We ran r2SCAN+rVV10 on O13 Se4 Ta2 (Pc, monoclinic) and found that its density ρ is 5.56 g/cc, its E_compound − E_competing phases is 7 meV atom⁻¹ and its energy of cohesion is 5.04 eV per atom. When amorphous (ZrO2)0.369(HfO2)0.302(Y2O3)0.117(TiO2)0.212 is calculated with r2SCAN+rVV10 (remark: a learned potential made the glass), the density ρ is 6.29 g/cc. We ran r2SCAN+rVV10 on Ir2 Te4 Zn1 (Fd-3m, cubic) and found that its density ρ is 9.09 g/cc and its energy of cohesion is 4.17 eV per atom. We ran r2SCAN on V5C2 (C2/c) and found that its density ρ is 6.25 g/cc, its E_compound − E_competing phases is 42 meV atom⁻¹, its energy of cohesion is 5.96 eV per atom and its density of states at the Fermi level is 0.39 per eV per atom. When N4 Ta1 Y1 Zr1 (Pnma, orthorhombic) is calculated with PBEsol, the density ρ is 6.90 g/cc and the E_compound − E_competing phases is 80 meV atom⁻¹. When Al1 C3 Mg2 Nb6 (Cm, monoclinic) is calculated with r2SCAN, the density ρ is 5.995 g/cc, the avg. NN distance rNN is 2.381 Å, the a-axis lattice constant is 5.417 Å, the lattice constant b is 9.379 Å, the length of lattice vector c is 7.515 Å and the cell angle beta (conventional cell) is 103.9 °. When Mn1 Rh5 Sc6 (Immm, orthorhombic) is calculated with r2SCAN, the density ρ is 6.83 g/cc. When amorphous (Al2O3)0.62(Y2O3)0.31(La2O3)0.07 is calculated with r2SCAN+rVV10 (remark: a learned potential made the glass), the density ρ is 4.131 g/cc, the Young's modulus is 123.188 GPa, the average number of nearest neighbors per cation is 5.233, the avg. bond length is 2.062 Å and the formation energy per atom (E_form) is -3.463 eV per atom. We ran r2SCAN+rVV10 on Co4 Sb9 Sn3 Y1 (Cm, monoclinic) and found that its density ρ is 7.91 g/cc and its energy of cohesion is 3.73 eV per atom. When N1 Ni1 Ti5 (P2_1/m, monoclinic) is calculated with r2SCAN, the density ρ is 5.24 g/cc, the E_compound − E_competing phases is 24 meV atom⁻¹, the energy of cohesion is 5.43 eV per atom and the density of states at the Fermi level is 0.73 per eV per atom. When RhSb3 (rhodium triantimonide) (Im-3, cubic) is calculated with r2SCAN+rVV10, the density ρ is 7.79 g/cc, the E_compound − E_competing phases is -53 meV atom⁻¹, the energy of cohesion is 3.99 eV per atom and the density of states at the Fermi level is 0.00 per eV per atom. When it is measured, the density is 7.96 g/cm³ (CoAs3 type, bracketed value, consistent with X-ray cell). When Co24 Ta5 (I-43m, cubic) is calculated with r2SCAN, the density ρ is 11.21 g/cc, the energy of cohesion is 5.32 eV per atom and the density of states at the Fermi level is 0.81 per eV per atom. When amorphous Fe55Si45 (at.%) is calculated with r2SCAN (remark: a learned potential made the glass; some cells are partly ordered), the density ρ is 6.16 g/cc. When Ta2RuAu (P4/nmm) is calculated with r2SCAN, the density ρ is 16.33 g/cc, the E_compound − E_competing phases is 46 meV atom⁻¹, the energy of cohesion is 6.65 eV per atom and the density of states at the Fermi level is 0.62 per eV per atom. When Mg1 O4 Sc2 (Fd-3m, cubic) is calculated with r2SCAN, the density ρ is 3.54 g/cc, the E_compound − E_competing phases is 45 meV atom⁻¹ and the energy of cohesion is 6.58 eV per atom. When Fe3 Li5 O15 Ti2 Zr2 (C2/c, monoclinic) is calculated with r2SCAN, the density ρ is 4.23 g/cc, the E_compound − E_competing phases is 93 meV atom⁻¹ and the energy of cohesion is 5.77 eV per atom. We ran r2SCAN on Al2 Ca5 (P2_1/m, monoclinic) and found that its density ρ is 1.86 g/cc, its E_compound − E_competing phases is 22 meV atom⁻¹, its energy of cohesion is 2.68 eV per atom and its density of states at the Fermi level is 0.32 per eV per atom. When amorphous Hf70Si30 oxynitride with 50% N is calculated with r2SCAN+rVV10 (remark: a learned potential made the glass), the density ρ is 8.05 g/cc. When As1 Ge2 P3 Zn2 (C2, monoclinic) is calculated with r2SCAN, the density ρ is 4.49 g/cc, the E_compound − E_competing phases is 4 meV atom⁻¹ and the energy of cohesion is 3.24 eV per atom. When Pd2HfIn (Fm-3m) is calculated with r2SCAN+rVV10, the density ρ is 12.13 g/cc, the E_compound − E_competing phases is -33 meV atom⁻¹, the energy of cohesion is 5.30 eV per atom and the density of states at the Fermi level is 0.54 per eV per atom. We ran r2SCAN+rVV10 on Ba1 La1 O1 (P4/nmm, tetragonal) and found that its density ρ is 4.21 g/cc, its E_compound − E_competing phases is 52 meV atom⁻¹, its energy of cohesion is 5.14 eV per atom and its density of states at the Fermi level is 0.62 per eV per atom. We ran r2SCAN on As1 Ga1 S1 Zn1 (R3m, rhombohedral) and found that its density ρ is 4.72 g/cc, its E_compound − E_competing phases is 40 meV atom⁻¹ and its energy of cohesion is 3.21 eV per atom. When O4 Ti1 W1 (P-1, triclinic) (spin polarization neglected) is calculated with r2SCAN, the density ρ is 7.74 g/cc and the energy of cohesion is 6.68 eV per atom. We ran r2SCAN+rVV10 on Au3SeF (P-1) and found that its density ρ is 12.40 g/cc, its E_compound − E_competing phases is 68 meV atom⁻¹, its energy of cohesion is 3.42 eV per atom and its density of states at the Fermi level is 0.18 per eV per atom.